Calculated properties

compound & symmetry & functional & remark & result & experiment \\
\hline
orthorhombic lithium orthotitanate (Li$_4$TiO$_4$) & No. 63 & DFT-HSE06 & - & theoretical minimum vertical gap between the valence and conduction bands 6.62 eV; crystal density 2.62 g/cm³; energy relative to competing phases -13 meV per atom & - \\
trigonal Ba$_2$IrTaSe$_6$ & No. 164 & DFT-HSE06 & - & theoretical minimum vertical gap between the valence and conduction bands 1.11 eV & - \\
cubic Sr$_2$TiSnO$_6$ & No. 225 & r2SCANh & - & theoretical minimum vertical gap between the valence and conduction bands 4.54 eV; crystal density 5.80 g/cm³; energy relative to competing phases 15 meV per atom & - \\
rhombohedral ordered LiBr$_{0.75}$Cl$_{0.25}$ & No. 166 & r2SCANh & - & theoretical minimum vertical gap between the valence and conduction bands 6.52 eV; crystal density 3.21 g/cm³; energy relative to competing phases 13 meV per atom & - \\
BaFeO3 & P63mc & r2SCAN+U & - & theoretical minimum vertical gap between the valence and conduction bands 0.78 eV & - \\
monoclinic Sr$_2$NdTaO$_6$ & No. 14 & DFT-HSE06 & 4f levels left out & theoretical minimum vertical gap between the valence and conduction bands 5.44 eV & - \\
NHF6 & I-42m, tetragonal & DFT-HSE06 & - & theoretical minimum vertical gap between the valence and conduction bands 5.90 eV & - \\
rhombohedral LuInS$_2$ & No. 166 & DFT-HSE06 & - & theoretical minimum vertical gap between the valence and conduction bands 2.60 eV & - \\
Li8SnO6 & R-3 & DFT-HSE06 & - & theoretical minimum vertical gap between the valence and conduction bands 5.96 eV & - \\
CaSnP2Se6 & P-1 & DFT-HSE06 & - & theoretical minimum vertical gap between the valence and conduction bands 2.33 eV & - \\
β-arsenic(III) telluride & No. 166 & DFT-HSE06 & - & theoretical minimum vertical gap between the valence and conduction bands 0.60 eV & As2Te3 (C2/m): band gap = 1.0 eV (298 K) \\
tetragonal LuBeF$_5$ & No. 85 & DFT-HSE06 & - & theoretical minimum vertical gap between the valence and conduction bands 9.82 eV & - \\